First-principles data

W2C3 [P63/mmc] was studied in r2SCAN+D3(BJ), where its volume of the unit cell equals 95.80 Å³, its number of formula units Z equals 2 and its volume per atom equals 9.580 Å³. Mg3CdS3Se [Amm2] was studied in PET-MAD-S 1.6 (machine-learned potential), where its volume of the conventional unit cell equals 386.9 Å³ and its number of atoms in the cell equals 16. Ni7(TeO3)6Cl2 [R-3] was studied in r2SCAN+U, where its unit cell volume (hexagonal axes) equals 1465 Å³, its number of atoms in the cell equals 99 and its volume per atom equals 14.80 Å³. Within r2SCAN, RhSiP3 [P21] is found to have a unit-cell volume of 159.6 Å³ and a number of atoms in the cell of 10. BaSn2O3 [#15] was studied in r2SCAN+rVV10, where its unit cell volume (24 atoms) equals 490.3 Å³. Within r2SCAN+U, Ca3MoO6 [R-3c] is found to have a cell volume V (hexagonal axes) of 808.8 Å³ and a number of formula units Z of 6. Within MACE-MPA-0 (machine-learned potential), Hf2CoPt [#11] is found to have a unit-cell volume of 139.4 Å³ and a number of formula units Z of 2. Within r2SCAN, ZrSi [P21/m] is found to have a cell volume (Z = 2) of 70.49 Å³.